Within r2SCAN, WCoCuAl (space group Pmm2, no. 25) is found to have a cell volume V of 50.62 Å³ and a number of atoms in the cell of 4.

Ga₃PAsSb (space group P3m1, no. 156) was studied in PBEsol, where its cell volume V (6 atoms) equals 142.1 Å³.

Within PBEsol, TaNb2Co8Al (space group Cm) is found to have a cell volume V (24 atoms) of 286.7 Å³ and a volume per atom of 11.95 Å³.

Mg₃ZnN₂O (space group P4/mmm, no. 123) was studied in HSE06, where its cell volume V equals 77.89 Å³ and its number of atoms in the cell equals 7.

GaN (space group P6₃/mmc, no. 194) was studied in rev-vdW-DF2, where its cell volume V (Z = 2) equals 63.29 Å³.

Within SevenNet-l3i5 (machine-learned potential), Pt₄SeS₃ (space group Pm3̄m, no. 221) is found to have a cell volume V (8 atoms) of 136.9 Å³.

Within PBEsol, KInS₂ (space group Pna2₁, no. 33) is found to have a cell volume V (16 atoms) of 446.4 Å³ and a volume per atom of 27.90 Å³.

Zn₃Mg₃Se₅Te (space group C2/m, no. 12) was studied in PET-MAD-S 1.6 (machine-learned potential), where its cell volume V equals 498.6 Å³ and its number of formula units Z equals 2.

Within SevenNet-0 (machine-learned potential), MnFe₃Ni₃ (space group R3m, no. 160) is found to have a cell volume V (hexagonal axes) of 226.4 Å³, a number of atoms in the cell of 21 and a volume per atom of 10.78 Å³.

Hf4Si3Ge (space group Pm-3m) was studied in r2SCAN, where its cell volume V equals 153.8 Å³, its number of formula units Z equals 1 and its volume per atom equals 19.23 Å³.

PtCd₂ (space group Fm3̄m, no. 225) was studied in PET-OMAD-S (machine-learned potential), where its cell volume V equals 253.9 Å³ and its number of formula units Z equals 4.

Within PET-OMAD-S (machine-learned potential), Ir₄Pb₃Ge (space group Pmm2, no. 25) is found to have a cell volume V of 156.4 Å³, a number of formula units Z of 1 and a volume per atom of 19.55 Å³.

Bi₂MoO₅ (space group P1̄, no. 2) was studied in r2SCAN+rVV10, where its cell volume V equals 291.8 Å³ and its number of formula units Z equals 2.

Within r2SCAN, Ba₂(AsO₄)F (space group C2/m, no. 12) is found to have a cell volume V of 1602 Å³ and a number of formula units Z of 12.

Cd4MgTe5 (space group R3m) was studied in PET-MAD-S 1.6 (machine-learned potential), where its cell volume V (hexagonal axes) equals 1047 Å³ and its number of formula units Z equals 3.

Na7CuGa8Si16O48 (space group C2) was studied in r2SCAN, where its cell volume V equals 1670 Å³ and its number of formula units Z equals 2.

TaSe₃ (space group P2₁/m, no. 11) was studied in r2SCAN+D3(BJ), where its cell volume V (16 atoms) equals 348.0 Å³ and its volume per atom equals 21.75 Å³.

SrCd₂C₃N₆ (space group C2/m, no. 12) was studied in LDA, where its cell volume V equals 323.3 Å³ and its number of formula units Z equals 2.

SnSi (space group Pmma, no. 51) was studied in PBEsol, where its cell volume V equals 212.5 Å³ and its number of formula units Z equals 4.

Al6C3N2 (space group R-3m) was studied in r2SCAN, where its cell volume V (hexagonal axes) equals 357.1 Å³ and its number of atoms in the cell equals 33.

layered perovskite Ca₃Ti₂O₇ was studied in HSE06, where its cell volume V equals 568.8 Å³ and its number of formula units Z equals 4.

Tl4SBr2 (space group P4mm) was studied in r2SCAN+rVV10, where its cell volume V equals 217.7 Å³ and its number of atoms in the cell equals 7.

ZrTaC₂ (space group P4/mmm, no. 123) was studied in PET-OMAD-S (machine-learned potential), where its cell volume V equals 46.82 Å³ and its number of formula units Z equals 1.

As₂Ge₃S₃Te₃ (space group R3m, no. 160) was studied in r2SCAN+rVV10, where its cell volume V (hexagonal axes, 33 atoms) equals 786.5 Å³.